{"compound": "LuAgS2", "space_group": "I41md", "method": "HSE", "conventional cell volume [Å³]": 341.4, "number of formula units Z": 4}